{"compound": "orthorhombic AuSn2Sb2", "space_group": "No. 55", "method": "r²SCAN+rVV10", "Vzz at the Sn nucleus [×10²¹ V/m²]": -8.49, "tin electric field gradient (EFG) asymmetry parameter": 0.34, "Vzz at the Sb nucleus [×10²¹ V/m²]": -7.29, "antimony electric field gradient (EFG) asymmetry parameter": 0.18, "magnitude of e²qQ/h at the Sb site [MHz]": 95.7, "highest-frequency Sb NQR line [MHz]": 28.5}
{"compound": "tetragonal Hf4Ru5Sn", "space_group": "No. 123", "method": "r2SCAN meta-GGA", "Vzz at the Sn nucleus [×10²¹ V/m²]": -7.86, "tin electric field gradient (EFG) asymmetry parameter": 0.00}
{"compound": "pentlandite-type Co8FeS8", "method": "r2SCAN meta-GGA", "Vzz at the Co nucleus [×10²¹ V/m²]": -0.76, "cobalt electric field gradient (EFG) asymmetry parameter": 0.00, "magnitude of e²qQ/h at the Co site [MHz]": 7.72, "highest-frequency Co NQR line [MHz]": 1.66, "Vzz at the Fe nucleus [×10²¹ V/m²]": 0.00}
{"compound": "orthorhombic AgZn2Al3", "space_group": "No. 36", "method": "r2SCAN meta-GGA", "Vzz at the Ag nucleus [×10²¹ V/m²]": -2.97, "silver electric field gradient (EFG) asymmetry parameter": 0.55, "Vzz at the Zn nucleus [×10²¹ V/m²]": 1.29, "zinc electric field gradient (EFG) asymmetry parameter": 0.89, "magnitude of e²qQ/h at the Zn site [MHz]": 3.80, "highest-frequency Zn NQR line [MHz]": 1.02}
{"compound": "orthorhombic Ti3Nb2Mo3", "space_group": "No. 71", "method": "r2SCAN meta-GGA", "Vzz at the Nb nucleus [×10²¹ V/m²]": 1.61, "niobium electric field gradient (EFG) asymmetry parameter": 0.41, "magnitude of e²qQ/h at the Nb site [MHz]": 12.4, "highest-frequency Nb NQR line [MHz]": 2.04}
{"compound": "monoclinic LiCo2Cl6", "space_group": "No. 15", "method": "r²SCAN+U+rVV10", "Vzz at the Li nucleus [×10²¹ V/m²]": 0.02, "Vzz at the Co nucleus [×10²¹ V/m²]": 4.14, "cobalt electric field gradient (EFG) asymmetry parameter": 0.89, "magnitude of e²qQ/h at the Co site [MHz]": 42.0, "highest-frequency Co NQR line [MHz]": 8.24}
{"compound": "orthorhombic Sc2Pt3Cu3", "space_group": "No. 47", "method": "r2SCAN meta-GGA", "Vzz at the Sc nucleus [×10²¹ V/m²]": 1.99, "scandium electric field gradient (EFG) asymmetry parameter": 0.88, "magnitude of e²qQ/h at the Sc site [MHz]": 10.6, "highest-frequency Sc NQR line [MHz]": 2.08}
{"compound": "monoclinic C3H5N13O2", "space_group": "No. 15", "method": "r²SCAN+rVV10", "Vzz at the O nucleus [×10²¹ V/m²]": 26.1, "oxygen electric field gradient (EFG) asymmetry parameter": 0.20, "magnitude of e²qQ/h at the O site [MHz]": 16.1, "highest-frequency O NQR line [MHz]": 4.80}
{"compound": "C8H18BrNO2SZn", "space_group": "P-1", "method": "r²SCAN+rVV10", "Vzz at the N nucleus [×10²¹ V/m²]": -8.85, "nitrogen electric field gradient (EFG) asymmetry parameter": 0.05, "magnitude of e²qQ/h at the N site [MHz]": 4.37, "highest-frequency N NQR line [MHz]": 3.33, "Vzz at the Zn nucleus [×10²¹ V/m²]": -8.16, "zinc electric field gradient (EFG) asymmetry parameter": 0.49}
{"compound": "monoclinic Ba4RhNBr2", "space_group": "No. 10", "method": "r²SCAN+rVV10", "Vzz at the Rh nucleus [×10²¹ V/m²]": 2.95, "rhodium electric field gradient (EFG) asymmetry parameter": 0.09, "Vzz at the N nucleus [×10²¹ V/m²]": -1.38, "nitrogen electric field gradient (EFG) asymmetry parameter": 0.84, "magnitude of e²qQ/h at the N site [MHz]": 0.680, "highest-frequency N NQR line [MHz]": 0.652}
{"compound": "monoclinic ZrTi2Ni3PdAs4", "space_group": "No. 6", "method": "r2SCAN meta-GGA", "Vzz at the Zr nucleus [×10²¹ V/m²]": 4.81, "zirconium electric field gradient (EFG) asymmetry parameter": 0.99, "magnitude of e²qQ/h at the Zr site [MHz]": 20.5, "highest-frequency Zr NQR line [MHz]": 5.42}
{"compound": "CaY2Mg9", "space_group": "R-3m", "method": "r2SCAN meta-GGA", "Vzz at the Ca nucleus [×10²¹ V/m²]": 0.24, "calcium electric field gradient (EFG) asymmetry parameter": 0.00, "magnitude of e²qQ/h at the Ca site [MHz]": 0.235, "highest-frequency Ca NQR line [MHz]": 0.050, "Vzz at the Y nucleus [×10²¹ V/m²]": 1.93, "yttrium electric field gradient (EFG) asymmetry parameter": 0.00}
{"compound": "orthorhombic YScCmSbO7", "space_group": "No. 74", "method": "r2SCAN meta-GGA", "Vzz at the Y nucleus [×10²¹ V/m²]": -15.0, "yttrium electric field gradient (EFG) asymmetry parameter": 0.44, "Vzz at the Sc nucleus [×10²¹ V/m²]": 4.80, "scandium electric field gradient (EFG) asymmetry parameter": 0.45, "magnitude of e²qQ/h at the Sc site [MHz]": 25.6, "highest-frequency Sc NQR line [MHz]": 5.36}
{"compound": "La4Os6O19", "space_group": "I23", "method": "r2SCAN meta-GGA", "Vzz at the La nucleus [×10²¹ V/m²]": 8.39, "lanthanum electric field gradient (EFG) asymmetry parameter": 0.14, "magnitude of e²qQ/h at the La site [MHz]": 41.8, "highest-frequency La NQR line [MHz]": 8.94}
{"compound": "orthorhombic Y2CoS", "space_group": "No. 63", "method": "r2SCAN meta-GGA", "Vzz at the Co nucleus [×10²¹ V/m²]": 3.42, "cobalt electric field gradient (EFG) asymmetry parameter": 0.36, "magnitude of e²qQ/h at the Co site [MHz]": 34.7, "highest-frequency Co NQR line [MHz]": 7.34, "Vzz at the S nucleus [×10²¹ V/m²]": -0.86, "sulfur electric field gradient (EFG) asymmetry parameter": 0.63}
{"compound": "orthorhombic K2HBO2", "space_group": "No. 36", "method": "r2SCAN meta-GGA", "Vzz at the O nucleus [×10²¹ V/m²]": -6.01, "oxygen electric field gradient (EFG) asymmetry parameter": 0.14, "magnitude of e²qQ/h at the O site [MHz]": 3.72, "highest-frequency O NQR line [MHz]": 1.11}